Computed values

Task: estimate the rVV10 result for monoclinic C6H8N2O2 in P2_1/c.
Answer: conventional cell volume 305.2 Å³ and number of atoms in the cell 36

Q: What does SevenNet-0 (machine-learned potential) give for rhombohedral Zn7S3Te4 in R3m?
A: The unit cell volume (hexagonal axes) is 1066 Å³, the number of atoms in the cell is 42 and the volume per atom is 25.39 Å³.

Task: estimate the PET-OMAD-S+D3(BJ) (machine-learned potential) result for YSc2AlN4 in I4/mmm.
Answer: volume of the conventional unit cell (Z = 2) 178.1 Å³

Task: estimate the r²SCAN result for AuAgCl6 in P312.
Answer: volume of the unit cell 188.9 Å³ and number of atoms in the cell 8

Q: What does CAM-B3LYP give for rhombohedral Zn3SnSe4 in R3m?
A: The unit cell volume (hexagonal axes, 24 atoms) is 635.0 Å³.

Task: estimate the LDA result for simple cubic BiBaO3.
Answer: unit cell volume 80.08 Å³ and number of atoms in the cell 5

Task: estimate the r²SCAN result for rhombohedral SiClF3 in R3m.
Answer: unit cell volume (hexagonal axes) 323.9 Å³ and number of formula units Z 3

Task: estimate the r²SCAN+rVV10 result for WMoSe2Te2 in P3m1.
Answer: unit cell volume 276.7 Å³ and number of formula units Z 2

Q: What does r²SCAN+rVV10 give for La3BN in P3m1?
A: The conventional cell volume is 127.0 Å³ and the number of formula units Z is 1.

Q: What does MACE-MPA-0+D3(BJ) (machine-learned potential) give for monoclinic ZrCe3O8 in C2/m?
A: The volume of the unit cell (Z = 2) is 307.3 Å³ and the volume per atom is 12.80 Å³.

Q: What does r²SCAN+U give for triclinic Mn2MgCuBa2F14 in P-1?
A: The unit-cell volume is 526.8 Å³, the number of formula units Z is 2 and the volume per atom is 13.17 Å³.

Q: What does r²SCAN give for rhombohedral NiRuTa2Si2 in R3m?
A: The unit cell volume (hexagonal axes) is 287.2 Å³, the number of atoms in the cell is 18 and the volume per atom is 15.96 Å³.

Q: What does BEEF-vdW give for Lu2Ru2Al in C2/c?
A: The unit cell volume (Z = 4) is 395.0 Å³.

Task: estimate the GGA-PBEsol result for zinc-blende InSb in F-43m.
Answer: cell volume 285.2 Å³, number of atoms in the cell 8 and volume per atom 35.65 Å³

Task: estimate the r²SCAN result for tetragonal RhCuSr2O6 in I4/m.
Answer: unit cell volume 239.2 Å³, number of formula units Z 2 and volume per atom 11.96 Å³

Task: estimate the LAK result for HfZrRh2As2 in R3m.
Answer: cell volume V (hexagonal axes, 18 atoms) 344.6 Å³